PtTeSe in P3m1
functional: optB86b-vdW
unit cell volume: 67.77 Å³
number of formula units Z: 1

CoFe₂Si in P4/mmm
functional: DFT (PBE)
unit cell volume (Z = 1): 44.63 Å³

In₁₅CdAg₁₆Se₁₆S₁₅At in P1
functional: HSEsol
unit cell volume (Z = 1): 1651 Å³
volume per atom: 25.79 Å³

Al₂In₃As₃Sb₂ in Imm2
functional: PET-OMat-S (machine-learned potential)
unit cell volume: 593.1 Å³
number of formula units Z: 2
volume per atom: 29.66 Å³

InBP₂ in P3m1
functional: DFT-LDA
unit cell volume: 69.67 Å³
number of formula units Z: 1
volume per atom: 17.42 Å³

Ti₂Y₂O₅S₂ in I4/mmm
functional: r²SCAN+rVV10
unit cell volume: 323.8 Å³
number of atoms in the cell: 22

RhNb in P4/mmm
functional: HSE06 hybrid DFT
unit cell volume (Z = 1): 30.79 Å³
volume per atom: 15.39 Å³

WPt5 in P-62m
functional: PET-OMAD-S (machine-learned potential)
unit cell volume (6 atoms): 89.82 Å³

Sm2Ag2ZnHgGa4 in C222
functional: rVV10+U
unit cell volume: 449.9 Å³
number of formula units Z: 2
volume per atom: 22.50 Å³

HfZrPb₂O₆ in Pmm2
functional: DFT (PBE)
unit cell volume: 147.4 Å³
number of atoms in the cell: 10

AlHgSiAs₃ in C222
functional: r²SCAN+rVV10
unit cell volume: 561.8 Å³
number of atoms in the cell: 24

SnCd₃Rh₄ in Im3̄m
functional: r2SCAN meta-GGA
unit cell volume (Z = 2): 259.7 Å³

CdNiMg₂ in Fm3̄m
functional: SCAN
unit cell volume (Z = 4): 264.9 Å³

Al₅AsSb₄ in Imm2
functional: PET-MAD-S 1.6 (machine-learned potential)
unit cell volume: 562.5 Å³
number of formula units Z: 2

Bi₆Ga₅In in P3m1
functional: r²SCAN+rVV10
unit cell volume (Z = 1): 391.3 Å³
volume per atom: 32.61 Å³

Cu₄Y₅La in P4/mmm
functional: r2SCAN meta-GGA
unit cell volume (Z = 1): 237.2 Å³
volume per atom: 23.72 Å³

ScYN₂ in Cm
functional: DFT (PBEsol)
unit cell volume: 408.1 Å³
number of atoms in the cell: 32
volume per atom: 12.75 Å³

KAgAl2Br8 in P-3
functional: r²SCAN+rVV10
unit cell volume: 368.4 Å³
number of formula units Z: 1

chalcopyrite ZnSiP2 in I-42d
functional: DFT (PBEsol)
unit cell volume (16 atoms): 299.3 Å³
volume per atom: 18.71 Å³

Ti₂SrBaO₆ in Fm3̄m
functional: DFT (PBEsol)
unit cell volume: 490.2 Å³
number of atoms in the cell: 40

Al₂Ga₂AsSb₃ in Cm
functional: DFT (PBEsol)
unit cell volume: 439.8 Å³
number of formula units Z: 2
volume per atom: 27.49 Å³

CdZn₃Ag₄Sc₈ in Fmm2
functional: DFT (PBEsol)
unit cell volume (64 atoms): 1223 Å³
volume per atom: 19.11 Å³

TaAuLi₂Se₂S₂ in Fmm2
functional: HSE06 hybrid DFT
unit cell volume (32 atoms): 752.4 Å³

AlPb₂AgLa in I4̄m2
functional: PBEsol+D3
unit cell volume: 249.1 Å³
number of atoms in the cell: 10

AgMgCa in I4mm
functional: PET-OMat-S (machine-learned potential)
unit cell volume: 148.7 Å³
number of atoms in the cell: 6

MgAg₂SiO₄ in I4̄
functional: r2SCAN meta-GGA
unit cell volume: 207.2 Å³
number of atoms in the cell: 16

CuNaC₂ in P4/mmm
functional: DFT (PBEsol)
unit cell volume: 67.95 Å³
number of formula units Z: 1
volume per atom: 16.99 Å³

Nb₂AsP in Cm
functional: DFT (PBEsol)
unit cell volume: 261.3 Å³
number of formula units Z: 4
volume per atom: 16.33 Å³

Mg2PdAl in P4/mmm
functional: MACE-MPA-0 (machine-learned potential)
unit cell volume: 69.24 Å³
number of formula units Z: 1

B3PAsSb in Cm
functional: r2SCAN meta-GGA
unit cell volume (Z = 2): 171.5 Å³

Zn₂Cd₃Se₄Te in R3m
functional: PET-OMAD-S+D3(BJ) (machine-learned potential)
unit cell volume (hexagonal axes): 779.8 Å³
number of formula units Z: 3

CoRu₅Nb₃Ta in Cm
functional: DFT (PBEsol)
unit cell volume (Z = 2): 295.6 Å³